Computed values

HSE06 run on Ir2V2Ge9 in Imm2, orthorhombic finished: volume of the conventional unit cell (52 atoms) = 1037 Å³, volume per atom = 19.94 Å³
Stillinger-Weber (force field) run on HgCdTeS in Cc, monoclinic finished: volume of the conventional unit cell = 464.7 Å³, number of formula units Z = 4